Simulation summary

crystal & theory & dopant supersaturation [eV] \\
\hline
CuScO$_2$ containing 10^19.6 Mg atoms/cm³, grown at 350 °C, anion richness 1 (0 = anion-poor, 1 = anion-rich) and copper share 0.5 & HSE06 defect energies in mass-action equilibrium & 0.493 \\
850 °C-grown diamond (C) Be-doped to 10^17.3 cm⁻³ & VASP (PBEsol with hybrid band edges) & 3.43 \\
GaP grown at 850 °C (anion share 0.55) with Mg at a doping level of 10^17.05 cm⁻³ & HSE (33% exact exchange) defect and phase energies in mass action & -0.370 \\
CuAlO$_2$ containing 10^20 Mg atoms/cm³, grown at 1100 °C, anion richness 0 (0 = anion-poor, 1 = anion-rich) and copper share 0.5 & VASP (PBEsol) & -0.544 \\